Calculated properties

Within r2SCAN, K3LiSb4O12 [R3] is found to have a crystallographic density Dx of 4.35 g/cm³.
Within PBE, Li₃VO₄ [I4̄2m, No. 121] is found to have a crystallographic density Dx of 2.59 g/cm³, a formation energy with respect to competing phases of 15 meV per atom and a cohesive energy of 5.21 eV per atom.
α-OsP₄ [P2₁/c, No. 14] was studied in r2SCAN, where its crystallographic density Dx equals 6.72 g/cm³, its formation energy with respect to competing phases equals 17 meV per atom and its cohesive energy equals 4.78 eV per atom. In the lab, OsP4 (P21/c) shows a density of 6.78 g/cm³ (r (CdP4 type), 298 K, X-ray density).
Cs₂B₄O₇ [Fdd2, No. 43] was studied in r2SCAN+rVV10, where its crystallographic density Dx equals 3.59 g/cm³, its formation energy with respect to competing phases equals 29 meV per atom and its cohesive energy equals 6.16 eV per atom.